Calculations on LuCuGa (#194) with PET-OMAD-S (machine-learned potential) yield a cell volume (6 atoms) of 105.0 Å³.